DFT results

| compound | space group | theory | lowest crystal-field (d-d) exciton energy calculated with the BSE [eV] |
|---|---|---|---|
| TcBa2Si7O18 | P3, No. 143 | the spin-polarised Bethe-Salpeter equation (on G0W0's levels from HSE06) | 3.37 |